Computed values

With r2SCAN meta-GGA, we obtain for Ca8Au2In (space group C2/m) (remark: elastically unstable) an elastic stiffness C46 of 0.9 GPa.